DFT (r2SCAN) gives K₂InGaS₄ in C2/c a volume of the unit cell of 1708 Å³ and a number of formula units Z of 8.